When BaAu$_{2}$AlGe (space group F222, no. 22) is calculated with HSE, the volume of the unit cell (Z = 4) is 463.0 Å³.
We ran GGA-PBEsol on HfGeO4 (space group I41/a) and found that its volume of the conventional unit cell is 246.9 Å³ and its number of formula units Z is 4.
We ran LDA on Mg$_{2}$ZrAu$_{4}$Ge (space group P4/mmm, no. 123) and found that its unit-cell volume is 138.8 Å³ and its number of formula units Z is 1.
When CaZnGe (space group P6$_{3}$/mmc, no. 194) is calculated with r²SCAN, the volume of the unit cell (Z = 2) is 129.7 Å³.
When HfTiO$_{4}$ (space group P4/nbm, no. 125) is calculated with GGA-PBEsol, the unit cell volume is 122.7 Å³ and the number of atoms in the cell is 12.
We ran r2SCAN+D3(BJ)-ATM on GeAsSe (space group C2/m, no. 12) and found that its cell volume V is 301.3 Å³, its number of atoms in the cell is 12 and its volume per atom is 25.11 Å³.
When CdHg4SeTe4 (space group Imm2) is calculated with PET-OMAD-S+D3(BJ) (machine-learned potential), the cell volume is 642.8 Å³ and the number of formula units Z is 2.
When CuP$_{4}$ (space group P2$_{1}$/c, no. 14) is calculated with r²SCAN, the unit cell volume (Z = 2) is 168.0 Å³.